First-principles data

PBEsol + spin-orbit coupling gives CaRhSn2 (Cmcm) an a-axis resistivity at room temperature of 15 uOhm cm, a b-axis resistivity at room temperature of 27 uOhm cm and a ρc(300 K) of 23 uOhm cm.
PBEsol + spin-orbit coupling gives AuPdPtTi (I-4m2) an a-axis resistivity at room temperature of 14 uOhm cm and a ρc(300 K) of 7.7 uOhm cm.
PBEsol + spin-orbit coupling predicts that D019 Ir3W has an a-axis resistivity at room temperature of 22 uOhm cm and a ρc(300 K) of 18 uOhm cm.
GGA-PBEsol gives Al5CoMn4 (P4/mmm) an a-axis resistivity at room temperature of 17 uOhm cm and a ρc(300 K) of 26 uOhm cm.
r²SCAN predicts that Hf3In3Rh2 (P-62m) has an a-axis resistivity at room temperature of 53 uOhm cm and a ρc(300 K) of 14 uOhm cm.
r²SCAN predicts that BaSiZn (P6_3/mmc) has an a-axis resistivity at room temperature of 47 uOhm cm and a ρc(300 K) of 140 uOhm cm.
r²SCAN predicts that Al2BRu2Y (P4/mmm) has an a-axis resistivity at room temperature of 29 uOhm cm and a ρc(300 K) of 23 uOhm cm.
PBEsol + spin-orbit coupling gives Sr2NiCuSb2 (P-6m2) an a-axis resistivity at room temperature of 17 uOhm cm and a ρc(300 K) of 480 uOhm cm.